First-principles data

r²SCAN gives interfacial N occupying an Ge-or-Si site in the CoSi$_2$(001)/Si$_{0.5}$Ge$_{0.5}$(001) contact (at a coverage of 1.62 × 10¹⁴ atoms cm⁻²) (remark: another sort of site lies lower; the contact is strongly strained; an idealized interface; this method failed its lab check) a segregation energy (from the interior of Si0.5Ge0.5) of -2.74 eV, a segregation energy (from the interior of CoSi2) of -4.19 eV and a partition energy (inside CoSi2 less inside Si0.5Ge0.5) of 1.45 eV.
HSE06 gives O_As at the Pt(001)/GaAs(001) interface (at a coverage of 1.56 × 10¹⁴ atoms cm⁻²) (remark: the reference site may not be converged; a lone dopant may differ; an idealized interface; the same calculation in r2SCAN failed its lab check on Si and Ge) a segregation energy (from the interior of GaAs) of -1.63 eV.
r²SCAN gives Be in place of Ga at the interface of Au(001) on GaAs(001) (0.78×10¹⁴ per cm²) (remark: a nearly equal site gives another shift; the reference site may not be converged; an idealized interface; this method failed its lab check on Si and Ge) a segregation energy (from the interior of GaAs) of -0.29 eV.
HSE06 gives Zn_Ga at the Ag(110)/GaAs(110) interface (at a coverage of 2.2 × 10¹⁴ atoms cm⁻²) (remark: the reference site may not be converged; an idealized interface; the same calculation in r2SCAN failed its lab check on Si and Ge) a segregation energy (from the interior of GaAs) of -0.84 eV.